Calculated properties

Cs2CdVF6 in Fm-3m was studied in r2SCAN+U, where its cell volume equals 669.2 Å³ and its number of formula units Z equals 4. Within r2SCAN+D3(BJ), trigonal selenium is found to have a unit-cell volume (3 atoms) of 81.02 Å³. Within r2SCAN-L, monoclinic GeP in C2/m is found to have a unit cell volume (24 atoms) of 542.2 Å³. V₃Ti₂N₅ in C2/m was studied in r2SCAN, where its cell volume V equals 184.2 Å³ and its number of formula units Z equals 2.